Calculated properties

Task: estimate the r²SCAN+rVV10 result for ReLi2Cl6 (space group P-31m, No. 162) (remark: not the ground state).
Answer: bulk modulus 18 GPa

Task: estimate the r²SCAN+rVV10 result for Y3SnTe2 (space group Immm).
Answer: colour CIELAB (L*) 67, colour CIELAB (a*) 0.00, colour CIELAB (b*) 2 and colour CIELAB (C*) 2

Q: What does r²SCAN give for IrZrSr2O6 (space group P21/c, No. 14)?
A: The resistivity times mean free path along worst axis is 34.1 ×10⁻¹⁶ Ω m² and the spin polarisation of current is -100 %.

Task: estimate the HSE result for Pb4S2SeTe (space group I-4m2, No. 119) (pressure: 1 GPa).
Answer: calculated band gap 0.48 eV

Q: What does r²SCAN give for PaHg2F6 (space group P-31m, No. 162)?
A: The colour CIELAB (L*) is 31, the colour CIELAB (a*) is 3, the colour CIELAB (b*) is -20 and the colour CIELAB (C*) is 20.

Task: estimate the HSE result for Be5Si3P6Te2 (space group I-43m, No. 217).
Answer: calculated least direct gap 1.71 eV, calculated band gap with spin-orbit coupling 1.56 eV, density 3.33 g/cm³ and energy above competing phases 30 meV/atom

Task: estimate the PET-MAD-S 1.6+D3(BJ) (machine-learned potential) result for C4H5BrIN3 (space group P-1, No. 2).
Answer: shear modulus (Hill average) 5.07 GPa, Young's modulus (Hill average) 13.53 GPa and Poisson's ratio (Hill average) 0.334

Task: estimate the r²SCAN result for ZnPtHf2 (space group P4/mmm, No. 123).
Answer: energy of formation -0.62 eV per atom

Task: estimate the r²SCAN+D3(BJ) result for HfTa2Pt2S10 (space group C2/m).
Answer: shortest distance from Ta to its first shell of neighbours 2.408 Å and longest distance from Ta to its first shell of neighbours 2.528 Å

Q: What does r²SCAN give for Ho2O2S (space group P-3m1, No. 164)?
A: The strongest Raman line is 107 cm-1 and the mean electronic permittivity is 4.75.

Q: What does r²SCAN shifted to the HSE06 gap give for YLiOTe (space group P4/nmm, No. 129)?
A: The refractive index at long wavelengths is 2.42, the electronic permittivity is 5.86, the refractive index at 589 nm is 2.56, the birefringence at long wavelengths is 0.090, the birefringence at 589 nm is 0.118 and the onset of direct absorption at 1 per μm is 3.79 eV.

Task: estimate the PBEsol+D3 result for CO2-III (under uniaxial strain of -1.2% in the [100] direction).
Answer: hole mass (harmonic mean over directions) 2.529 m_e

Task: estimate the r²SCAN result for Co2Y2La (space group C2/c, No. 15).
Answer: plasma frequency 2.32 eV, rms Fermi velocity 2.34 ×10⁵ m/s, resistivity times mean free path 23.5 ×10⁻¹⁶ Ω m², lowest plasma frequency 1.72 eV, highest plasma frequency 2.95 eV and resistivity times mean free path along best axis 15.7 ×10⁻¹⁶ Ω m²

Q: What does r²SCAN give for InAu (space group Pnma, No. 62) (under uniaxial strain of +1.2% in the [100] direction)?
A: The density of states within about 0.2 eV of the Fermi level is 0.282 states/eV per atom, the energy relative to the unstrained cell is 0.628 meV/atom and the uniaxial stress, positive in tension is 0.690 GPa.

Task: estimate the r²SCAN result for Sn2Pd7Y (space group I4/mmm, No. 139).
Answer: resistivity times mean free path along worst axis 18.5 ×10⁻¹⁶ Ω m²

Q: What does r²SCAN+rVV10 give for an orthorhombic Y4C5(010)/tetragonal InGaSb2(100) [zincblende (110)] stack?
A: The shortest distance across is 2.00 Å and the interface dipole is -1.05 eV.

Task: estimate the r²SCAN result for Al2GdSi2 (space group P-3m1, No. 164).
Answer: interband ε2 (0.5 eV) 15, interband ε2 (0.75 eV) 21, interband ε2 (1 eV) 15, interband ε2 (1.25 eV) 13, interband ε2 (1.5 eV) 14 and interband ε2 (2 eV) 17

Q: What does r²SCAN give for NdCuW2O8 (space group P-1)?
A: The field gradient Vzz (Cu) is -8.70 ×10²¹ V/m², the field gradient's asymmetry (Cu) is 0.47, the quadrupole coupling size (Cu) is 46.3 MHz, the highest NQR line (Cu) is 24.0 MHz, the field gradient Vzz (W) is 21.0 ×10²¹ V/m² and the field gradient's asymmetry (W) is 0.91.

Task: estimate the r²SCAN+rVV10 result for a hexagonal MnBi(10-10)/tetragonal RuO2(100) stack.
Answer: work of separation 2.16 J/m² and shortest distance across 1.92 Å

Q: What does r²SCAN give for ZrBa4N4 (space group P-1, No. 2) (300 K)?
A: The lattice thermal conductivity within one 100 nm grain (a) is 1.0 W/(m K), the lattice thermal conductivity within one 100 nm grain (b) is 0.87 W/(m K) and the lattice thermal conductivity within one 100 nm grain (c) is 0.95 W/(m K).

Q: What does GFN1-xTB (tight binding) give for SnGe (space group P63/mmc, No. 194) (remark: doubtful: it relaxed to a cell whose proportions differ from the given one's by over 8%)?
A: The energy relative to the Amm2 structure is 56.18 meV/atom.

Q: What does r²SCAN give for VNb5Sb2 (space group P-4m2, No. 115)?
A: The resistivity times mean free path along worst axis is 34.9 ×10⁻¹⁶ Ω m².

Q: What does r²SCAN give for Tl4O4C (space group P-3m1, No. 164)?
A: The density is 6.83 g/cm³, the energy above competing phases is 179 meV/atom and the cohesive energy is 3.89 eV/atom.

Q: What does HSE give for SnSi5C6 (space group P31m, No. 157)?
A: The calculated smallest direct gap is 3.321 eV and the hole mass (harmonic mean over directions) is 0.621 m_e.

Q: What does r²SCAN give for InNbHf2(001) (space group P4/mmm, No. 123) (In termination above Hf)?
A: The work function is 4.12 eV.

Q: What does r²SCAN give for the Mössbauer hyperfine parameters of 151Eu in EuKP4O12 (space group P21, No. 4)?
A: The isomer shift against EuF3 (Eu) is 1.3 mm/s.

Q: What does r²SCAN give for Hf7SrO15 (space group P-1, No. 2)?
A: The bulk modulus is 166 GPa.

Q: What does r²SCAN+rVV10 with HSE06 band edges give for gallium on the germanium site in GeSb4S7 (space group P21/m, No. 11) (under the most favorable growth conditions for the defect) (remark: further charges may be stable)?
A: The formation energy with Fermi level at valence band top (charge +1) is 0.14 eV, the formation energy with Fermi level at valence band top (charge 0) is 1.17 eV and the formation energy with Fermi level at valence band top (charge -1) is 2.05 eV.

Q: What does r²SCAN give for Zn5S2Te3 (space group I-4m2, No. 119)?
A: The lowest optical phonon at the zone centre (negative if imaginary) is 46.17 cm⁻¹, the mean electronic relative permittivity is 7.025 and the long-wavelength refractive index (mean over directions) is 2.651.

Q: What does r²SCAN+rVV10 give for Bi2Ba3Te2S4 (space group R-3m, No. 166)?
A: The rms displacement at 298 K (S, c) is 0.110 Å and the rms displacement at 298 K (S, perpendicular to c) is 0.113 Å.

Q: What does r²SCAN+rVV10 with HSE06 band edges give for antisite antimony on the aluminum sublattice in Al4Sb3As (space group P-43m, No. 215) (under the most favorable growth conditions for the defect) (remark: further charges may be stable)?
A: The formation energy with Fermi level at valence band top (charge +2) is 0.36 eV, the formation energy with Fermi level at valence band top (charge +1) is 0.78 eV and the formation energy with Fermi level at valence band top (charge 0) is 1.64 eV.

Q: What does r²SCAN+U give for Na2MoF5 (space group C2/c)?
A: The quadrupole coupling size (Mo) is 5.20 MHz and the highest NQR line (Mo) is 1.53 MHz.